rhombohedral V₂Mn₃CoPb₂ (R3m) was studied in r2SCAN meta-GGA, where its bulk elastic modulus equals 199 GPa. Na3SnBi2 (Cmcm) was studied in r2SCAN+rVV10, where its transparency bandwidth above the lowest plasmon energy equals 0.00 eV, its photon-energy span of the hyperbolic band equals 1.66 eV, its chroma equals 1, its perceptual lightness L* equals 87, its a* value equals -1 and its b* component in CIE L*a*b* color space equals -1.